monoclinic CdZn5STe4Se in Cm, monoclinic | PBEsol | conventional cell volume (Z = 2) 630.8 Å³